{"compound": "Ti2VPd8", "space_group": "C2/m, no. 12", "method": "r²SCAN", "titanium 3d occupation number per atom": 2.7, "centre of gravity of the occupied Ti 3d states with respect to the Fermi energy [eV]": -2.58, "vanadium 3d occupation number per atom": 3.7, "centre of gravity of the occupied V 3d states with respect to the Fermi energy [eV]": -1.62, "palladium 4d occupation number per atom": 9.3, "centre of gravity of the occupied Pd 4d states with respect to the Fermi energy [eV]": -3.29}
{"compound": "Co28Al", "space_group": "I-43m", "method": "r²SCAN", "Al atomic magnetic moment μ(Al) [Bohr magnetons]": -0.09}
{"compound": "CaPtBr5", "space_group": "C2/c, no. 15", "method": "r²SCAN+rVV10", "bandwidth of hyperbolic dispersion [eV]": 1.78, "mean imaginary dielectric constant ε₂ due to interband transitions at wavelengths of 800 to 2500 nm": 0.23}
{"compound": "AgPdSe2", "space_group": "R3m, no. 160", "method": "r²SCAN", "heat of formation [eV/atom]": -0.18}
{"compound": "Rb3Sc2InS6", "space_group": "C2/m", "method": "r²SCAN+rVV10", "energy above hull (E_hull) [meV per atom]": 35, "cohesive energy of the solid [eV/atom]": 4.38, "calculated density [g/cc]": 3.71}
{"compound": "Ca3HfZr2N6 (100)", "space_group": "C2/m, no. 12", "system": "7.0 Å thick layer", "method": "GGA-PBEsol", "calculated electronic band gap [eV]": 0.66}
{"compound": "Cs2V3MoF12", "space_group": "R-3m, no. 166", "method": "r²SCAN+U", "V atomic magnetic moment μ(V) [Bohr magnetons]": 2.02, "Mo atomic magnetic moment μ(Mo) [Bohr magnetons]": 1.76}
{"compound": "Cu2NiTeO6", "space_group": "I212121, no. 24", "method": "r²SCAN+U", "m_e* along a [m_e]": 5.9, "m_e* along c [m_e]": 6.2, "effective mass of electrons along the crystallographic b axis [m_e]": 6.2}